crystal  space group  method  remark  result
Sr2AgIn6  P-3m1, no. 164  r²SCAN  -  wavelength (dip in reflectance) 430 nm; reflectance (dip in reflectance) 59 %
Ti4SnSe8  R-3m, no. 166  r²SCAN  -  states at Fermi level with spin-orbit coupling 0.49 per eV per atom
amorphous Al39Hf37Nb24 oxide  -  r2SCAN+rVV10  a learned potential made the glass  Cahill-Pohl minimum thermal conductivity at 300 K 1.1 W/(m K); Cahill-Pohl minimum thermal conductivity at high temperature 1.2 W/(m K); longitudinal speed of sound 5.61 km/s; transverse speed of sound 3.03 km/s
Fd-3m C(100) on P213 RuGe(100)  -  r2SCAN+rVV10 with HSE06 band edges  -  valence offset (film less substrate) -0.16 eV; conduction offset (film less substrate) 4.59 eV